Crystal  Space group  Theory  Remark  Result
non-crystalline Si-La-Al-O (cation ratio Si:La:Al = 56:29:15)  -  r²SCAN+rVV10  a learned potential made the glass  density 3.807 g/cm³; Young's modulus 78.204 GPa; mean coordination of the cations 4.940; mean bond length 2.019 Å; formation energy -3.274 eV/atom
Sc2InGaO6  P-3m1  SG4  -  static permittivity 26